Computed values

Task: estimate the hybrid DFT (HSE06) result for K2ZrSnTe4 (P2/m).
Answer: theoretical E_gap 0.24 eV

Q: What does hybrid DFT (HSE06) give for CsDySb₂Se₄Te (Pnma) (remark: 4f levels left out)?
A: The theoretical E_gap is 1.33 eV.

Task: estimate the hybrid DFT (HSE06) result for ordered W₀.₅Mo₀.₅O₃ (Amm2).
Answer: theoretical E_gap 2.74 eV

Q: What does HSEsol give for HgMg₂Te₅Zn₂ (R3m)?
A: The theoretical E_gap is 1.37 eV.